{"formula": "Mg3BN3", "sg": "P63/m", "case": "at 6 GPa", "xc": "r²SCAN", "min. optical phonon freq. at Γ (imag. as negative) [cm^-1]": 255.7, "direction-averaged lattice contribution to the thermal conductivity at 300 K [W/(m·K)]": 21.29, "phonon thermal conductivity perpendicular to the c-axis at 300 K [W/(m·K)]": 20.73, "κph ∥ c at 300 K [W/(m·K)]": 22.41, "isotropic average of the lattice thermal conductivity tensor at 300 K in the absence of isotopic disorder [W/(m·K)]": 22.12}
{"formula": "SbSe", "sg": "P-3m1, #164", "case": "with the lattice vectors of SbS", "xc": "r2SCAN+D3(BJ)", "min. optical phonon freq. at Γ (imag. as negative) [cm^-1]": 23.91}
{"formula": "NbCdBr4", "sg": "C2/m", "case": "on the lattice of NbCdI4", "xc": "rVV10", "min. optical phonon freq. at Γ (imag. as negative) [cm^-1]": 36.55}
{"formula": "Hf3Ni2Cu", "sg": "P4/mmm, #123", "xc": "GGA-PBEsol", "min. optical phonon freq. at Γ (imag. as negative) [cm^-1]": 57.56}